With r²SCAN, we obtain for B2 Ir1 N2 Rh1 Y2 in P-4m2 a CIE L* of 69, a CIELAB a* (+ red, − green) of -1, a b* (CIELAB color) of 8 and a C* (CIELAB color) of 8. With mBEEF, we obtain for the lithium tantalum osmium germanide LiTaOsGe in F-43m a harmonic mean of the directional hole effective masses of 0.463 mₑ. With r2SCAN+rVV10, we obtain for Ge1 Se1 Te1 in P1 a hole DOS effective mass of 1.5 mₑ, an effective DOS Nv (T = 300 K) of 4.8e+19 cm⁻³ and a splitting of the top two valence bands of 0.44 eV. With r²SCAN, we obtain for the calcium zirconium oxide Ca2Zr3O8 in C2/m (at 600 kelvin) a median mean free path of heat carriers of 19 nm, a median velocity of the phonons responsible for heat conduction of 3.4 km s⁻¹ and a κ-weighted median phonon relaxation time of 5.2 ps. Calculations on the Ta-W compound TaW3 in P2/m with r²SCAN yield a phonon cutoff energy of 28 meV. With GGA-PBEsol, we obtain for ordered Si0.25Ge0.75N in Pm an average ε∞ of 6.253 and a long-wavelength index of refraction (isotropic average) of 2.501. With GAM, we obtain for the (100) surface of Ag2CuSnSe4 in I-4 (8.8 Å film) a N(E) within ~0.2 eV of EF of 0.562 states/eV per atom. Calculations on Ag3 S4 Sb1 in I-42m with r²SCAN yield a 11 component of the elastic stiffness tensor in Voigt notation of 62.5 GPa, a 12 component of the elastic stiffness tensor in Voigt notation of 49.5 GPa, a 13 component of the elastic stiffness tensor in Voigt notation of 49.1 GPa, a 33 component of the elastic stiffness tensor in Voigt notation of 63.8 GPa, a 44 component of the elastic stiffness tensor in Voigt notation of 15.9 GPa and a 66 component of the elastic stiffness tensor in Voigt notation of 18.8 GPa. Calculations on Ba1 F1 Ga1 O4 Sr2 in I4/mcm with r²SCAN yield a Raman shift Δν̃ of the most intense peak of 660 cm^-1, a strongest Raman peak area as % of total spectral area of 41, a Raman efficiency dS/dΩ of the most intense line of 48 ×10⁻⁹ per cm per sr, a total Raman scattering efficiency of 120 ×10⁻⁹ per cm per sr and a mean ε∞ of 3.43. With r²SCAN, we obtain for the silver copper fluoride Ag4CuF6 in P4/mnc a saturation magnetization of 0.077 T. Calculations on K3SF in Pm-3m with r²SCAN yield a volume of 25.3 Å^3/atom. Calculations on the Ca-Y-Ni-Ga compound Ca2YNi4Ga2 in C2/m with r²SCAN yield a CIE L* of 79, a CIELAB a* (+ red, − green) of 1, a b* (CIELAB color) of 2 and a C* (CIELAB color) of 2.